First-principles data

Task: estimate the GFN1-xTB (tight binding) result for Al4SbAs3 (space group #38).
Answer: unit cell volume 361.5 Å³ and number of formula units Z 2

Q: What does r2SCAN0 give for FeSO4 (space group Pnma)?
A: The unit cell volume (Z = 4) is 281.3 Å³ and the volume per atom is 11.72 Å³.